Compound	Symmetry	Method	Remark	Result
La2Ni4AlP3	P-4m2, #115	r2SCAN	-	conventional cell volume (Z = 1) 156.3 Å³; volume per atom 15.63 Å³
Mg2RuIn3	R-3m, #166	SevenNet-0 (machine-learned potential)	doubtful: it relaxed to a cell whose proportions differ from the given one's by over 8%	unit cell volume (hexagonal axes, 18 atoms) 384.5 Å³
CuPdAs	F-43m, #216	r2SCAN	-	volume of the conventional unit cell (12 atoms) 193.6 Å³; volume per atom 16.13 Å³
RhAl3	Cmcm	TPSS	-	cell volume V (16 atoms) 238.9 Å³
Cs7KF8	Fm-3m, #225	r2SCAN	-	unit cell volume (64 atoms) 1677 Å³
half-Heusler HfNiSn	F-43m, #216	BLYP	-	volume of the unit cell (Z = 4) 239.2 Å³; volume per atom 19.93 Å³
Fe2SBr2	F222, #22	r2SCAN+rVV10	-	conventional cell volume 488.8 Å³; number of atoms in the cell 20
Sc2Ni2Zn	Immm, #71	SevenNet-l3i5 (machine-learned potential)	-	unit cell volume 160.9 Å³; number of atoms in the cell 10
Cd2Mg2S3Te	Pmmm, #47	CHGNet 0.3.0 (machine-learned potential)	-	cell volume 173.8 Å³; number of formula units Z 1
Mg2YSi2	P4/mmm, #123	optB88-vdW	-	volume of the conventional unit cell 100.6 Å³; number of atoms in the cell 5
InGaNSb	R3m, #160	PET-OMat-S (machine-learned potential)	-	unit-cell volume (hexagonal axes, Z = 3) 268.8 Å³
Fe6C	P-3m1	r2SCAN	-	unit-cell volume 232.1 Å³; number of atoms in the cell 21